DFT-r2SCAN gives HfTcO<sub>4</sub> [#13] a total magnetic moment per formula unit of 0.00 μB.
r²SCAN+rVV10 predicts that ScZnPS [#156] has a total magnetic moment per formula unit of 0.00 μB.
DFT-r2SCAN gives PtGa<sub>6</sub>Si<sub>2</sub>O<sub>9</sub> [#225] a total magnetic moment per formula unit of 0.00 μB.
DFT-r2SCAN gives Ba<sub>4</sub>Pt<sub>3</sub>Si [#187] a total magnetic moment per formula unit of 0.00 μB.
PBEsol+SOC predicts that GdOF (gadolinium oxyfluoride) [#129] (remark: other calculations of this phase find no net moment) has a total magnetic moment per formula unit of 6.95 μB.
DFT-PBEsol predicts that Sc<sub>5</sub>Co<sub>4</sub>Ga [#123] has a total magnetic moment per formula unit of 0.43 μB.
DFT-r2SCAN predicts that NaAlTi3O8 [Cm] has a total magnetic moment per formula unit of 0.00 μB.
HSEsol gives ZnSb<sub>2</sub> [#92] a total magnetic moment per formula unit of 0.00 μB.
DFT-r2SCAN gives Mn8GaGe3 [Amm2] (remark: another spin order may be lower) a total magnetic moment per formula unit of 28.39 μB.
DFT-r2SCAN gives NaTi<sub>4</sub>Ta<sub>5</sub>C<sub>8</sub>Sb<sub>2</sub> [#166] a total magnetic moment per formula unit of 0.00 μB.
DFT-r2SCAN gives Na<sub>2</sub>Zr<sub>9</sub>C<sub>6</sub>O<sub>6</sub> [#12] a total magnetic moment per formula unit of 0.00 μB.
DFT-r2SCAN gives Ca<sub>3</sub>GeO<sub>5</sub> [#31] a total magnetic moment per formula unit of 0.00 μB.